Q: What does DFT-r2SCAN give for Cs₂SnF₄ (#63)?
A: The unit cell volume (28 atoms) is 727.4 Å³.

Q: What does DFT-PBEsol give for VNb₂CN₂ (#139)?
A: The unit cell volume is 121.4 Å³ and the number of formula units Z is 2.

Task: estimate the DFT-r2SCAN result for SrNiGe (#198).
Answer: unit cell volume 260.8 Å³ and number of formula units Z 4

Task: estimate the HSE06+D3 result for TaSe₂H (#8).
Answer: unit cell volume 135.0 Å³, number of atoms in the cell 8 and volume per atom 16.88 Å³

Q: What does vdW-DF-C09 give for Ru₄Rh₂CoIrAl₈ (#65)?
A: The unit cell volume (Z = 2) is 422.3 Å³.

Q: What does DFT-r2SCAN give for Na₂ZnSnGe₄ (#9)?
A: The unit cell volume (32 atoms) is 712.0 Å³ and the volume per atom is 22.25 Å³.

Task: estimate the PET-OMAD-S (machine-learned potential) result for ScCu3Se3 (R-3).
Answer: unit cell volume (hexagonal axes) 747.2 Å³ and number of formula units Z 6

Task: estimate the DFT-r2SCAN result for CoNi3Cu3 (Cm).
Answer: unit cell volume (Z = 2) 153.5 Å³